## Tl-1212 TlSr₂CaCu₂O₇, (112) surface
r2SCAN results
vacuum work function: 4.14 eV